Computed values

According to SevenNet-0 (machine-learned potential), Au$_3$AgBi$_2$ in I4/mmm, No. 139 has a unit cell volume (Z = 2) of 302.9 Å³ and a volume per atom of 25.24 Å³.
According to LDA, CrGeO4 in I41md has a cell volume V (Z = 4) of 217.9 Å³.